At the HSE06+BSE level, ordered Cs$_{0.5}$K$_{0.5}$BeBr$_3$ (Cm) shows a binding energy of the lowest Q = 0 exciton of 0.701 eV, a lowest bright exciton energy of 5.047 eV and a real part of the complex refractive index at 589 nm with excitonic effects of 1.861.
According to HSE06+BSE, ScCr2AlO6 (R3) (+1.6% uniaxial strain along [0001], other dimensions held) has a binding energy of the lowest Q = 0 exciton of 2.251 eV.
At the HSE06+BSE level, Li3SbO4 (P-43n) shows a binding energy of the lowest Q = 0 exciton of 0.935 eV and a real part of the complex refractive index at 589 nm with excitonic effects of 1.948.
At the HSE06+BSE level, copper(I) dicyanamide (Cmcm) (+2% (001) biaxial strain) shows a binding energy of the lowest Q = 0 exciton of 0.884 eV, a lowest bright exciton energy of 3.290 eV and a real part of the complex refractive index at 589 nm with excitonic effects of 2.221.
At the HSE06+BSE level, CBrAs (R3m) (-1% biaxial strain in the (0001) plane) shows a binding energy of the lowest Q = 0 exciton of 2.593 eV and a lowest bright exciton energy of 3.308 eV.
At the HSE06+BSE level, Bi$_2$CaO$_6$ (P$\bar{3}$1m) (remark: doubtful: the reference from which the result counts may be unsound) shows a binding energy of the lowest Q = 0 exciton of 0.506 eV.
At the HSE06+BSE level, GaBiF$_6$ (R$\bar{3}$) (-1% (11$\bar{2}$0) biaxial strain) shows a binding energy of the lowest Q = 0 exciton of 1.285 eV, a lowest bright exciton energy of 5.292 eV and a real part of the complex refractive index at 589 nm with excitonic effects of 1.712.
At the HSE06+BSE level, MgBaS$_2$O$_8$ (R$\bar{3}$) shows a binding energy of the lowest Q = 0 exciton of 1.148 eV, a lowest bright exciton energy of 7.072 eV and a real part of the complex refractive index at 589 nm with excitonic effects of 1.711.
According to HSE06+BSE, BeCN2 (I-4m2) (+1% uniaxial strain along [001]) has a binding energy of the lowest Q = 0 exciton of 1.197 eV and a real part of the complex refractive index at 589 nm with excitonic effects of 2.033.
According to G0W0+BSE, Sr$_2$CP$_2$BrI (Cm) has a binding energy of the lowest Q = 0 exciton of 0.934 eV and a lowest bright exciton energy of 2.647 eV.
At the HSE06+BSE level, indium orthoniobate (F$\bar{4}$3m) shows a binding energy of the lowest Q = 0 exciton of 1.733 eV, a lowest bright exciton energy of 4.399 eV and a real part of the complex refractive index at 589 nm with excitonic effects of 1.706.
According to G0W0+BSE, CaC2N2Se2 (C2/c) has a binding energy of the lowest Q = 0 exciton of 1.234 eV, a lowest bright exciton energy of 4.539 eV and a real part of the complex refractive index at 589 nm with excitonic effects of 1.997.
According to HSE06+BSE, KrF3 (P21/c) has a binding energy of the lowest Q = 0 exciton of 4.161 eV and a lowest bright exciton energy of 3.045 eV.
According to HSE06+BSE, AgBC$_4$PN$_3$ (R3m) has a binding energy of the lowest Q = 0 exciton of 2.868 eV and a lowest bright exciton energy of 3.509 eV.
According to HSE06+BSE, ScZrTaO6 (P42nm) (+2.25% shear strain between [001] and [110]) has a binding energy of the lowest Q = 0 exciton of 0.453 eV and a real part of the complex refractive index at 589 nm with excitonic effects of 2.287.
According to HSE06+BSE, HfMgSiO$_5$ (Cc) (at the lattice parameters of MgTiSiO$_5$) has a binding energy of the lowest Q = 0 exciton of 0.820 eV and a real part of the complex refractive index at 589 nm with excitonic effects of 1.898.
At the HSE06+BSE level, Ruddlesden-Popper ZrBa$_2$O$_4$ (I4/mmm) shows a binding energy of the lowest Q = 0 exciton of 0.515 eV and a real part of the complex refractive index at 589 nm with excitonic effects of 2.113.
According to HSE06+BSE, TiCa$_4$Ba$_2$O$_8$ (I4/mmm) has a binding energy of the lowest Q = 0 exciton of 1.103 eV, a reflectivity at 589 nm of 11.24 % and a refractive index at a wavelength of 589 nm of 2.009.
At the HSE06+BSE level, cubic magnesium fluorozirconate shows a binding energy of the lowest Q = 0 exciton of 3.649 eV, a lowest bright exciton energy of 6.615 eV and a real part of the complex refractive index at 589 nm with excitonic effects of 1.462.
At the HSE06+BSE level, HgTlN3O6 (R3) shows a binding energy of the lowest Q = 0 exciton of 1.639 eV.
At the G0W0+BSE level, hexagonal lanthanum(III) oxide (+3.6% [0001]/[11$\bar{2}$0] shear strain) (remark: doubtful) shows a binding energy of the lowest Q = 0 exciton of 0.531 eV and a real part of the complex refractive index at 589 nm with excitonic effects of 2.177. Measurements on unstrained La2O3 (P-3m1) find a refractive index of 2.03 (at 589 nm, only one index listed).
At the G0W0+BSE level, thortveitite (scandium pyrosilicate) (at 10 GPa) shows a binding energy of the lowest Q = 0 exciton of 1.168 eV, a lowest bright exciton energy of 7.255 eV, an onset energy of strong light absorption (abs. coeff. 10/μm) of 7.466 eV, a reflectivity at 589 nm of 8.457 %, a refractive index at a wavelength of 589 nm of 1.820 and a refractive index at a wavelength of 193 nm of 2.155. In experiments on Sc2Si2O7 (thortveitite, C2/m) at ambient pressure, the refractive index is 1.793 (single crystal, at 589 nm, middle principal value).
At the HSE06+BSE level, zinc metatitanate (P$\bar{1}$) shows a binding energy of the lowest Q = 0 exciton of 1.211 eV, a lowest bright exciton energy of 4.152 eV and a real part of the complex refractive index at 589 nm with excitonic effects of 2.057.
According to HSE06+BSE, sodium zinc arsenate (I$\bar{4}$) has a binding energy of the lowest Q = 0 exciton of 0.741 eV, a lowest bright exciton energy of 4.506 eV and a real part of the complex refractive index at 589 nm with excitonic effects of 1.778.